Simulation summary

At the GFN1-xTB (tight binding) level, Si2GeC (C2/m) shows a density of states within about 0.4 eV of the Fermi level of 0.113 states/eV per atom, a highest zone-centre vibration of the computed cell of 649.2 cm⁻¹ and an energy of mixing from SiGe and SiC in the C2/m structure of 89.08 meV/atom.
At the r2SCAN+DMFT at 600 K level, AlNi18O38 (R-3) (double counting: following, bands: r2scan, kelvin: 600) shows a magnetic ions' share of the states at the poorer edge of the gap by DMFT, taken as 0 if there is no gap or a wide band sets it of 0.00 %.
According to r2SCAN+U, Cu5I2O12 (C2/m) (remark: the magnetic order is undecided) has a largest atomic moment of 0.69 μB, a magnetisation of 0.00 T and a lead of parallel spins over the best other order of -49 meV per magnetic atom.
According to mBEEF, Ga2InAg3Se6 (C2/m) has a density of states within about 0.4 eV of the Fermi level of 0.287 states/eV per atom.
According to r2SCAN shifted to the HSE06 gap, InGd3S6 (Pnnm) has a refractive index at 589 nm (along a) of 2.89, a refractive index at 589 nm (along b) of 3.05 and a refractive index at 589 nm (along c) of 2.93.
According to r2SCAN with HSE06 band edges, the Zn_i defect in ZnS (P3m1) (in the growth that favours it most) (remark: further charges may be stable) has a formation energy with Fermi level at valence band top (charge +2) of -1.27 eV, a formation energy with Fermi level at valence band top (charge +1) of 1.00 eV and a formation energy with Fermi level at valence band top (charge 0) of 3.36 eV.
At the r2SCAN meta-GGA level, Co3Mo2Si Laves phase shows a hydrostatic bulk modulus of 193 GPa.
According to r2SCAN meta-GGA, AlCo2Y6 (Immm) has an electrons per atom (filled shells, Y 4d) of 2.1, a band centre from the Fermi level (filled shells, Y 4d) of -1.44 eV, an electrons per atom (filled shells, Co 3d) of 7.9, a band centre from the Fermi level (filled shells, Co 3d) of -1.91 eV, an electrons per atom (filled shells, Al 3p) of 2.6 and a band centre from the Fermi level (filled shells, Al 3p) of -1.54 eV.
According to r2SCAN meta-GGA, LiAsTeO6 (P-31c) has a density of 5.05 g/cm³, an energy above competing phases of -7 meV/atom and a cohesive energy of 4.01 eV/atom.
At the TM level, PbIr (P6_3/mmc) shows a density of states within about 0.2 eV of the Fermi level of 0.463 states/eV per atom and a mean Fermi velocity of 6.507 10⁵ m/s.
At the r2SCAN+rVV10 with HSE06 band edges level, monolayer BiOCl on PtTe2 (remark: this method failed a lab check: a barrier's change between two contacts, against spectra) shows a hole barrier of 3.675 eV.
When SnCa2 (Pnma) is measured, the band gap is 0.9 eV (PbCl2 type) and the band gap is 0.9 eV (298 K). At the QSGW with the vertex level, SnCa2 (Pnma) shows a band gap by QSGW with the vertex of 0.40 eV and a least direct gap by QSGW with the vertex of 0.40 eV.
According to r2SCAN+rVV10, the Bi(0001)/Si-terminated W5Si3(110) interface has a work of separation of 0.89 J/m², a contact angle of 0 degrees and a spacing of 1.92 Å.
At the GGA-PBEsol level, Zr3NbN4 (Pmmm) (on the lattice of HfZr3N4) shows a mean distance to the nearest neighbour of 2.260 Å and a mean distance from the Nb site to its 6 nearest neighbours of 2.266 Å.
At the TM level, SnHfO4 (Cmmm) (at 6 GPa) shows a volume of 12.1 Å³/atom.
At the r2SCAN+rVV10 level, Ir2CaBaSi2 (P4mm) shows a reflectance (450 nm) of 34 %, a reflectance (550 nm) of 43 %, a reflectance (633 nm) of 48 % and a reflectance (650 nm) of 49 %.